DFT results

Crystal & Space group & Case & Functional & Remark & Result \\
\hline
YPt$_5$Sb & P4/mmm & - & r²SCAN & - & mean Bader atomic volume of yttrium 12.1 Å³; mean Bader atomic volume of platinum 19.7 Å³; mean Bader atomic volume of antimony 16.2 Å³ \\
ordered Cd$_{0.75}$Hg$_{0.25}$Se$_{0.25}$Te$_{0.75}$ & R3m & - & Stillinger-Weber (force field) & without LO-TO splitting & highest phonon wavenumber at q = 0 (without LO–TO splitting) 234 cm-1 \\
Na$_2$NpO$_2$F$_4$ & C2/m & - & r²SCAN & - & total magnetic moment per atom 0.0 Bohr magnetons per atom \\
La$_2$AgSi$_3$ & Imm2 & - & r²SCAN & - & imaginary part of the interband dielectric function at 0.5 eV 29; imaginary part of the interband dielectric function at 0.75 eV 32; imaginary part of the interband dielectric function at 1 eV 22; imaginary part of the interband dielectric function at 1.25 eV 27; imaginary part of the interband dielectric function at 1.5 eV 21; imaginary part of the interband dielectric function at 2 eV 17 \\
triclinic C6H11AlCl2O & No. 2 & - & r2SCAN+rVV10 & - & conduction-band effective mass 17° off the bc-plane normal 0.89 m_0; electron mass 24° off the [1$\bar{1}$0] direction 2.3 m_0; electron mass 12° off the [11$\bar{1}$] direction 6.0 m_0 \\
Ba$_5$Zn$_4$In & P4/mmm & - & r²SCAN & - & unscreened plasma energy of the conduction electrons 4.19 eV; smallest principal value of unscreened ħω_p 3.77 eV; energy of the lowest plasmon mode 3.56 eV; above-plasmon transparency window width 0.00 eV; plasmonic quality factor −ε$_1$/ε$_2$ at 633 nm 0.39; total solar absorptance of an opaque surface 35 % \\
CdI2-type TiCl$_2$ & - & - & r2SCAN+U+rVV10 & - & d$_{NN}$(Ti–Cl) 2.56 Å \\
Ba$_2$MgAg$_3$ & Fmmm & - & r²SCAN & - & CIELAB lightness L* 85; a* (CIELAB colour) -3; CIELAB yellow-blue coordinate b* 5; C* 6 \\
La$_3$Cu$_2$Ga & Cmmm & - & r²SCAN & - & mean atoms-in-molecules (AIM) charge on La 1.19 e; mean atoms-in-molecules (AIM) charge on Cu -1.18 e; mean atoms-in-molecules (AIM) charge on Ga -1.22 e \\
C$_2$H$_{18}$MgN$_2$O$_{12}$S$_2$ & P$\bar{1}$ & - & r2SCAN+rVV10 & - & n-type DOS effective mass 0.89 m_0; conduction band effective density of states N$_c$ at 300 K 2.1e+19 cm⁻³; CB1–CB2 separation 1.63 eV; effective hole mass 24 m_0; density of states effective mass of holes 16 m_0; effective density of states in the valence band at 300 K 1.6e+21 cm⁻³ \\
NiRh$_2$S$_4$ & Imma & - & r²SCAN & - & optical reflectivity R at 450 nm 44 %; optical reflectivity R at 550 nm 46 %; optical reflectivity R at 633 nm 47 %; optical reflectivity R at 650 nm 47 % \\
BaZnGa$_2$Al & I$\bar{4}$m2 & +1% uniaxial deformation along [001] & r²SCAN & - & wavenumber of the lowest-lying optical phonon at the Brillouin zone centre (negative if imaginary) 75.86 cm-1 \\